formula  space group  functional  remark  result
MnHfF6  Fm-3m, No. 225  DD-r²SCANH  other calculations of this phase find no net moment  total magnetic moment 5.00 μB/formula unit
BaCaZr2O6  R3  r²SCAN  -  total magnetic moment per formula unit 0.00 μB